Calculated properties

- tetragonal Sc2YN3 (No. 139): LDA V/N 12.0 Å³ per atom
- KLaFeO3Cl (P4/nmm): r2SCAN+U maximum magnetic moment on an individual atom 3.59 μ_B, magnetization 0.00 T, E(lowest non-FM order) − E(FM) -91 meV per magnetic atom
- monoclinic K2CN2 (No. 12): r2SCAN+rVV10 calculated density 2.24 g/cc, decomposition energy ΔEd (compound minus competing phases) -167 meV atom⁻¹, cohesive energy (E_coh) 4.46 eV atom⁻¹
- rhombohedral CsRbO (No. 166): rev-vdW-DF2 E_exf per unit area 8.4 meV Å⁻²
- (101) tetragonal BaMn2P2 surface (No. 139), 10.8 Å film: PBEsol work function φ 3.96 eV
- (010) orthorhombic TiVSi4 surface (No. 38), 3.4 Å film: LDA work function φ 4.76 eV
- cristobalite-like BPO4: r2SCAN me* 0.57 m₀
- monoclinic ordered HfS0.5Se1.5 (No. 6), two-dimensional crystal, 1 layer: MACE-MPA-0+D3(BJ) (machine-learned potential) cleaving energy 0.44 J/m²